Simulation summary

| Crystal | Space group | Theory | Reflectivity for light of wavelength 450 nm [%] | Reflectivity for light of wavelength 550 nm [%] | Reflectivity for light of wavelength 633 nm [%] | Reflectivity for light of wavelength 650 nm [%] |
|---|---|---|---|---|---|---|
| ZrNb$_3$B$_4$ | Pmm2 | DFT (r2SCAN) | 45 | 47 | 50 | 51 |
| Ca2Pd4Ge3Sb | P-4m2 | DFT (r2SCAN) | 40 | 64 | 68 | 69 |
| Zr$_5$Mo | P4/mmm | DFT (r2SCAN) | 51 | 48 | 56 | 56 |
| Sc$_6$CuAs$_2$ | P$\bar{6}$2m | DFT (r2SCAN) | 34 | 40 | 47 | 48 |